Simulation summary

Within DFT-r2SCAN, CaYAlO₄ (calcium yttrium aluminum oxide) (space group I4mm) (remark: signs depend on the cell's orientation) is found to have a nonlinear optical coefficient d33 of 2.60 pm/V and a nonlinear optical coefficient d31 of -1.35 pm/V.
Within r²SCAN+rVV10, YF₃(101) (Pnma)/LuNbO₄(010) (C2/c) is found to have an ideal work of separation of 0.85 J/m², a minimum interfacial distance of 2.15 angstrom and an interface dipole of 0.26 eV.
K₂LiNbS₄ (potassium lithium niobium sulfide) (space group P1̄) was studied in r²SCAN+rVV10, where its volume per atom equals 26.0 Å^3/atom.
Within r²SCAN+rVV10 with HSE06 band edges, Al at the Ge position in Cu₂MgGeTe₄ (space group I4̄2m) is found to have a trap level Et − Ev (0/−1) of 0.05 eV and a trap depth Ec − Et (0/−1) of 0.83 eV.
Na₆Zn(SO₄)₄·2H₂O (space group P1̄) was studied in r²SCAN+rVV10, where its compression modulus equals 48 GPa.
Within HSE06 with r²SCAN's spin-orbit shift, GaS on ZrNBr is found to have a computed band gap Eg of the bottom layer of 2.579 eV and a computed band gap Eg of the top layer of 3.297 eV.
Within r²SCAN, against HSE06's band edges, a C interstitial defect in ZrSnO₄ (zirconium tin oxide) (space group Cmmm) is found to have a donor level below the CBM of 0.65 eV and a depth of the deepest CTL from the closest band edge of 1.24 eV.
Within DFT-HSE06, CsKNbSe₂S (space group C2/m) is found to have a computed minimum direct band gap of 2.02 eV and a computed band gap including spin-orbit coupling of 1.74 eV.
Mn₂FeIrP₂ (manganese iron iridium phosphide) (space group Pmc2₁) was studied in DFT-r2SCAN, where its largest sphere-integrated spin magnetic moment equals 3.71 μB and its altermagnetic stabilisation energy, min E_other − min EAM equals -56 meV per magnetic atom.
Within DFT-r2SCAN, ZrMnSi (space group Pnma) (remark: may be too low, without LO-TO splitting) is found to have a phonon cutoff frequency of 388 cm⁻¹.
MnAsS4 (space group C2/m) was studied in r²SCAN+rVV10, where its m(Mn) equals 2.70 μB and its m(As) equals -0.04 μB.
Within PBEsol+DMFT, hexagonal Mn₃Ga (P = 4 GPa) (remark: not the ground state) is found to have a maximum long-time d-shell magnetic moment in the paramagnetic phase of 3.044 μB and a largest instantaneous d-shell magnetic moment of 3.343 μB.
Ag₂CdGeTeS₃ (space group P1) was studied in DFT-r2SCAN, where its formation energy referenced to the I4̄ phases of Ag₂CdGeTe₄ and Ag₂CdGeS₄ equals 19.64 meV per atom.
Within r²SCAN+rVV10 with HSE06 band edges, a H interstitial defect in stannite Cu₂CdSnTe₄ is found to have a trap level Et − Ev (+1/−1) of 0.58 eV and a trap depth Ec − Et (+1/−1) of 0.13 eV.
Within DFT-r2SCAN, the (110) surface of PdO₂ (palladium oxide) (space group Pnnm) (O termination above O and 2 Pd) is found to have an E_vac − EF of 7.52 eV.
Sr3CaCu2O6 (space group Cm) (at 300 K) was studied in DFT-r2SCAN, where its phonon frequency at which cumulative κ_lat reaches 50% of the total equals 72 cm⁻¹ and its phonon frequency at which cumulative κ_lat reaches 90% of the total equals 181 cm⁻¹.